Calculated properties

[hybrid DFT (HSE06)] Sr6YAl(BO3)6 (R-3), B vacancy (remark: further charges may be stable): (+/2+) level relative to the valence band maximum = 0.86 eV, (+/2+) level's depth below the conduction band minimum = 5.96 eV, (0/+) level relative to the valence band maximum = 2.28 eV, donor ionization energy (0/+) = 4.54 eV, acceptor ionization energy (-/0) = 2.43 eV, (-/0) level's depth below the conduction band minimum = 4.39 eV
[r2SCAN+rVV10 with HSE06 band edges] monoclinic Ba3Sn2P4 (P21/c, no. 14), vacancy on the Ba sublattice, 4e site (0.23, 0.06, 0.55) (remark: further charges may be stable): (2-/0) level relative to the valence band maximum = 0.34 eV, (2-/0) level's depth below the conduction band minimum = 1.01 eV
[hybrid DFT (HSE06)] orthorhombic lanthanum(III) selenite (La2(SeO3)3) (Pnma, no. 62), Cl-for-O substitution, on the 4c site with fractional coordinates (0.16, 0.25, 0.07): (0/+) level relative to the valence band maximum = 1.90 eV, donor ionization energy (0/+) = 3.15 eV, acceptor ionization energy (-/0) = 2.67 eV, (-/0) level's depth below the conduction band minimum = 2.38 eV
[DD-RSH-CAM] tetragonal ordered Ga0.5Al0.5N (I-42d, no. 122), Mg-for-Ga substitution (remark: further charges may be stable): acceptor ionization energy (-/0) = 1.06 eV, (-/0) level's depth below the conduction band minimum = 3.81 eV
[DD-RSH-CAM] rhombohedral Ba3Al(BO3)3 (R-3, no. 148), N-for-O substitution, 18f site at (0.03, 0.89, 0.13): (0/+) level relative to the valence band maximum = 1.83 eV, donor ionization energy (0/+) = 6.44 eV, acceptor ionization energy (-/0) = 4.27 eV, (-/0) level's depth below the conduction band minimum = 4.00 eV
[hybrid DFT (HSE06)] cubic Na3OCl (Pm-3m, no. 221), O-on-Cl antisite: acceptor ionization energy (-/0) = 1.43 eV, (-/0) level's depth below the conduction band minimum = 2.15 eV
[r2SCAN with HSE06 band edges] SrSiO3 (P-1), interstitial O: (0/+) level relative to the valence band maximum = 0.80 eV, donor ionization energy (0/+) = 5.39 eV, acceptor ionization energy (-/0) = 2.71 eV, (-/0) level's depth below the conduction band minimum = 3.49 eV, (2-/-) level relative to the valence band maximum = 3.16 eV, (2-/-) level's depth below the conduction band minimum = 3.03 eV
[hybrid DFT (HSE06)] trigonal CaCu2S2 (P-3m1, no. 164), Co-for-Cu substitution: (0/+) level relative to the valence band maximum = 0.71 eV, donor ionization energy (0/+) = 1.71 eV
[hybrid DFT (HSE06)] orthorhombic BaHgSe2 (Pmc21, no. 26), Mn-for-Hg substitution, site multiplicity 2, Wyckoff letter b, coordinates 0.5, 0.14, 0.51: (0/+) level relative to the valence band maximum = 0.07 eV, donor ionization energy (0/+) = 1.49 eV
[r2SCAN+rVV10 with HSE06 band edges] monoclinic CdSnSbP (Cc, no. 9), In-for-Cd substitution: (0/+) level relative to the valence band maximum = 0.58 eV, donor ionization energy (0/+) = 0.01 eV
[hybrid DFT (HSE06)] Ga2TeS4 (I4/m), Cl on S's site: (-/+) level relative to the valence band maximum = 1.56 eV, (-/+) level's depth below the conduction band minimum = 1.02 eV
[hybrid DFT (HSE06)] 3C-SiC (F-43m), vacancy of C next to a vacancy of C: (3+/4+) level relative to the valence band maximum = 0.46 eV, (3+/4+) level's depth below the conduction band minimum = 1.77 eV, (2+/3+) level relative to the valence band maximum = 0.52 eV, (2+/3+) level's depth below the conduction band minimum = 1.70 eV, (+/2+) level relative to the valence band maximum = 1.41 eV, (+/2+) level's depth below the conduction band minimum = 0.81 eV
[r2SCAN+rVV10 with HSE06 band edges] rhombohedral CdInAsS (R3m, no. 160), vacancy on the In sublattice (remark: further charges may be stable): (2-/+) level relative to the valence band maximum = 0.76 eV, (2-/+) level's depth below the conduction band minimum = 0.15 eV
[hybrid DFT (HSE06)] Rb3Ac2BiS6 (C2/m), Pb on Bi's site: (0/+) level relative to the valence band maximum = 0.74 eV, donor ionization energy (0/+) = 3.02 eV, acceptor ionization energy (-/0) = 0.74 eV, (-/0) level's depth below the conduction band minimum = 3.02 eV
[hybrid DFT (HSE06)] monoclinic lanthanum pyrosilicate (La2Si2O7) (C2/m, no. 12), interstitial O (remark: further charges may be stable): (+/2+) level relative to the valence band maximum = 0.29 eV, (+/2+) level's depth below the conduction band minimum = 5.93 eV, (0/+) level relative to the valence band maximum = 0.72 eV, donor ionization energy (0/+) = 5.51 eV, (2-/0) level relative to the valence band maximum = 3.01 eV, (2-/0) level's depth below the conduction band minimum = 3.21 eV
[DD-RSH-CAM] RuSi4P4 (P1), P vacancy, site 1a at 0.16 0.02 0.32: (3-/2-) level relative to the valence band maximum = 1.78 eV, (3-/2-) level's depth below the conduction band minimum = 0.31 eV
[hybrid DFT (HSE06)] tetragonal ordered Mg0.5Hg0.25Zn0.25S (I-42m, no. 121), Zn-on-Mg antisite: (0/2+) level relative to the valence band maximum = 0.20 eV, (0/2+) level's depth below the conduction band minimum = 2.58 eV
[r2SCAN+rVV10 with HSE06 band edges] monoclinic Se2S (C2, no. 5), O-for-S substitution: acceptor ionization energy (-/0) = 1.57 eV, (-/0) level's depth below the conduction band minimum = 0.48 eV, (2-/-) level relative to the valence band maximum = 1.74 eV, (2-/-) level's depth below the conduction band minimum = 0.31 eV
[r2SCAN with HSE06 band edges] NdGa3(BO3)4 (R32), interstitial H (remark: 4f levels left out): (-/+) level relative to the valence band maximum = 4.18 eV, (-/+) level's depth below the conduction band minimum = 2.46 eV
[r2SCAN with HSE06 band edges] orthorhombic strontium tin oxide (SrSnO3) (Imma, no. 74), Cl-for-O substitution, at (x, y, z) = (0.25, 0.04, 0.25), Wyckoff 8g (remark: further charges may be stable; The perfect crystal gains by a distortion that a defect or a carrier set off in another calculation, so it is probably unstable at 0 K, and these numbers are for the undistorted form): (0/+) level relative to the valence band maximum = 3.45 eV, donor ionization energy (0/+) = 0.02 eV
[hybrid DFT (HSE06)] 2H-tungsten(IV) selenide, Cu-for-W substitution: (0/+) level relative to the valence band maximum = 0.01 eV, donor ionization energy (0/+) = 1.51 eV, acceptor ionization energy (-/0) = 0.69 eV, (-/0) level's depth below the conduction band minimum = 0.83 eV, (2-/-) level relative to the valence band maximum = 1.13 eV, (2-/-) level's depth below the conduction band minimum = 0.39 eV
[hybrid DFT (HSE06)] a-ZrO2, Ag interstitial, mean value for the sites sampled (remark: this method failed its lab check; a learned potential made the glass): (+/2+) level relative to the valence band maximum = 0.97 eV, (+/2+) level's depth below the conduction band minimum = 4.24 eV, (0/+) level relative to the valence band maximum = 4.31 eV, donor ionization energy (0/+) = 0.90 eV
[hybrid DFT (HSE06)] orthorhombic RbNa2BO3 (Pmmn, no. 59), interstitial B (remark: further charges may be stable): acceptor ionization energy (-/0) = 4.64 eV, (-/0) level's depth below the conduction band minimum = 0.21 eV
[hybrid DFT (HSE06)] orthorhombic Mg3WN4 (Pmn21, no. 31), Li-for-Mg substitution, Wyckoff position 2a (0, 0.16, 0) (remark: further charges may be stable): acceptor ionization energy (-/0) = 0.68 eV, (-/0) level's depth below the conduction band minimum = 4.15 eV